Simulation summary

When Nb5MoSb2 in P-4m2, no. 115 is calculated with r²SCAN, the states at Fermi level with spin-orbit coupling is 0.38 per eV per atom.
When Ni5(SeO3)4Br2 in P-1 is calculated with r²SCAN+U, the net magnetic moment is 0.00 μB/atom.
When Hf4GaPb in I422, no. 97 is calculated with HSE06, the calculated band gap is 0.00 eV.
When RaHgF5 in Immm, no. 71 is calculated with r²SCAN, the field gradient Vzz (Ra) is -32.2 ×10²¹ V/m² and the field gradient's asymmetry (Ra) is 0.68.
When holes in Ca2ZnO3 in Cmc21 is calculated with r²SCAN+SOC, the Seebeck coefficient at 300 K (doping 1e+18 per cm³) is 773 μV/K, the Seebeck coefficient at 300 K (doping 1e+19 per cm³) is 574 μV/K, the Seebeck coefficient at 300 K (doping 1e+20 per cm³) is 376 μV/K and the Seebeck coefficient at 300 K (doping 1e+21 per cm³) is 173 μV/K.
We ran PBE on Rb3Ti3O(PO4)3(P2O7) in Pca21, no. 29 and found that its formation energy is -2.53 eV/atom.
We ran r²SCAN on BaAu6Si2 in P4/mmm, no. 123 and found that its states at the Fermi level per eV per atom of its element (Ba 5d) is 0.25, its states at the Fermi level per eV per atom of its element (Au 5d) is 0.071 and its states at the Fermi level per eV per atom of its element (Si 3p) is 0.29.
We ran HSE06+SOC on valence-band holes in AgMg2AlTe4 in I-42m, no. 121 and found that its highest power factor over relaxation time (with a coefficient of at least 100 microvolt per K, 300 K) is 7.5 ×10¹⁰ W/(m K² s).
When NiAs-type barium oxide (-1% equibiaxial strain in (11-20)) is calculated with MACE-MPA-0 (machine-learned potential), the volume is 21.4 Å³/atom.
We ran DD-RSH-CAM on Al(Ge) in germanium nitride in P31c, no. 159 (crystallographic site 6c, frac. coords. [0.09, 0.83, 0.3]) and found that its transition level above valence band (+1/0) is 0.08 eV, its transition level below conduction band (+1/0) is 4.45 eV, its transition level above valence band (0/-1) is 1.35 eV and its transition level below conduction band (0/-1) is 3.17 eV.
When Ba2BiIrO6 in R-3, no. 148 (j: 0.3, double counting: following, bands: pbesol, kelvin: 600) is calculated with PBEsol+DMFT at 600 K with J = 0.3 eV, paramagnetic, the paramagnet's gap by DMFT is 0.0 eV, the paramagnet's largest lasting local moment along one axis by DMFT is 1.23 μB and the largest instantaneous local moment along one axis by DMFT is 1.751 μB.
When Sr3SbSe4 in I4/mmm is calculated with r²SCAN+rVV10, the permittivity at 633 nm (ε1) is 2.0 and the permittivity at 633 nm (ε2) is 0.25.